formula & space group & measured & method & remark & heat of formation [eV per atom] \\
\hline
Fe$_{2}$B & C2/m & Fe2B (I4/mcm): formation enthalpy -71.13 kJ/mol (298 K) & AM05 & doubtful: it includes the strain energy of another functional's geometry & -0.32 \\